Computed values

Formula & Symmetry & Method & Result \\
\hline
C11H16Cl2HgN4 & P-1, triclinic & r²SCAN+rVV10 & mean Bader charge (N) -0.83 e; mean Bader charge (H) 0.06 e; mean Bader charge (Hg) 0.94 e; mean Bader charge (C) 0.23 e; mean Bader charge (Cl) -0.57 e \\
BaAlGe & P2_13, cubic & r²SCAN & mean Bader charge (Ba) 1.21 e; mean Bader charge (Al) 0.88 e; mean Bader charge (Ge) -2.09 e \\
Cs4CaF5 & I4/m & r²SCAN & mean Bader charge (Cs) 0.76 e; mean Bader charge (Ca) 1.65 e; mean Bader charge (F) -0.88 e \\
Sr4PtO6 & R-3c, rhombohedral & r²SCAN & mean Bader charge (Sr) 1.57 e; mean Bader charge (Pt) 1.39 e; mean Bader charge (O) -1.28 e \\
SrPt2S3 & P4_12_12, tetragonal & r²SCAN & mean Bader charge (Sr) 1.60 e; mean Bader charge (Pt) 0.17 e; mean Bader charge (S) -0.64 e \\
NbSe3 & P2_1/m, monoclinic & r²SCAN+rVV10 & mean Bader charge (Nb) 1.66 e; mean Bader charge (Se) -0.55 e \\
ThPuP2 & R-3m & r²SCAN & mean Bader charge (Th) 1.96 e; mean Bader charge (Pu) 1.50 e; mean Bader charge (P) -1.73 e \\
Ag2PoSe3 & C2/c & r²SCAN+rVV10 & mean Bader charge (Ag) 0.39 e; mean Bader charge (Po) 1.00 e; mean Bader charge (Se) -0.60 e \\
ZrNiRu2B & P4/mmm & r²SCAN & mean Bader charge (Zr) 1.75 e; mean Bader charge (Ni) -0.24 e; mean Bader charge (Ru) -0.59 e; mean Bader charge (B) -0.32 e \\
ordered Mg1.5Zn3.5Ag & R-3m, rhombohedral & r²SCAN & mean Bader charge (Mg) 1.55 e; mean Bader charge (Ag) -0.74 e; mean Bader charge (Zn) -0.46 e \\
K3Ta2S11 & C2/c & r²SCAN+rVV10 & mean Bader charge (K) 0.85 e; mean Bader charge (Ta) 2.08 e; mean Bader charge (S) -0.61 e \\
Ni7Pt3 & Pmm2, orthorhombic & r²SCAN & mean Bader charge (Ni) 0.15 e; mean Bader charge (Pt) -0.35 e \\
La3Au9Sn2 & Immm, orthorhombic & r²SCAN & mean Bader charge (La) 1.71 e; mean Bader charge (Au) -0.67 e; mean Bader charge (Sn) 0.45 e \\
LiTlCdSe3 & Cm & r²SCAN+rVV10 & mean Bader charge (Li) 0.88 e; mean Bader charge (Tl) 0.77 e; mean Bader charge (Cd) 0.80 e; mean Bader charge (Se) -0.81 e \\
K4(H3PO4)(HSO4)2(SO4) & P1, triclinic & r²SCAN & mean Bader charge (K) 0.90 e; mean Bader charge (H) 0.67 e; mean Bader charge (P) 3.89 e; mean Bader charge (S) 4.05 e; mean Bader charge (O) -1.44 e \\
C4H6O6 & P-1 & r²SCAN+rVV10 & mean Bader charge (C) 1.13 e; mean Bader charge (H) 0.46 e; mean Bader charge (O) -1.22 e \\